Crystal & Space group & Functional & Remark & Result \\
\hline
trigonal Na$_2$TeF$_6$ & No. 162 & DFT-HSE06 & - & cell volume 132.9 Å³; number of atoms in the cell 9 \\
beta-TaNO & P21/c & PET-MAD-S 1.6 (machine-learned potential) & - & volume of the unit cell (12 atoms) 128.3 Å³; volume per atom 10.69 Å³ \\
TaCN3 & P2/m & r²SCAN+rVV10 & - & unit cell volume 1111 Å³; number of atoms in the cell 80; volume per atom 13.89 Å³ \\
rhombohedral NaBiIn$_4$S$_8$ & No. 160 & r²SCAN+rVV10 & - & cell volume (hexagonal axes, Z = 3) 1019 Å³ \\
ZrW2O8 & C2/m & rev-vdW-DF2 & - & cell volume V (Z = 2) 359.3 Å³; volume per atom 16.33 Å³ \\
rhombohedral Sn$_4$GeS$_3$Te$_2$ & No. 160 & PET-OMAD-S (machine-learned potential) & - & volume of the unit cell (hexagonal axes) 758.1 Å³; number of formula units Z 3 \\
rhombohedral V$_2$Se$_3$Te & No. 160 & rVV10 & - & volume of the unit cell (hexagonal axes) 399.9 Å³; number of formula units Z 3; volume per atom 22.22 Å³ \\
cubic CaHF & No. 216 & LAK & - & cell volume 162.2 Å³; number of atoms in the cell 12 \\
tetragonal Zn$_2$GeTe$_4$ & No. 121 & r²SCAN+D3(BJ)-ATM & - & cell volume V (14 atoms) 425.2 Å³ \\
monoclinic AgV$_4$O$_{10}$ & No. 8 & DFT-r2SCAN & - & cell volume (30 atoms) 372.0 Å³ \\
tetragonal ScHfIr$_2$ & No. 123 & DFT-r2SCAN & - & cell volume V (4 atoms) 68.25 Å³; volume per atom 17.06 Å³ \\
monoclinic CaMg$_3$Hf$_4$Co$_6$ & No. 6 & DFT-PBEsol & - & volume of the unit cell (Z = 1) 225.6 Å³ \\
trigonal Mn$_2$IrO$_6$ & No. 162 & r²SCAN+U & - & unit cell volume 86.13 Å³; number of formula units Z 1 \\
cubic ScCu$_4$Cd & No. 216 & TM & - & conventional cell volume (24 atoms) 335.9 Å³ \\
MnRuSn4 & I422 & DFT-r2SCAN & - & conventional cell volume 240.5 Å³; number of formula units Z 2; volume per atom 20.04 Å³ \\
tetragonal BaFe$_2$As$_2$ & - & DFT-PBE & doubtful & volume of the unit cell 199.6 Å³; number of formula units Z 2; volume per atom 19.96 Å³ \\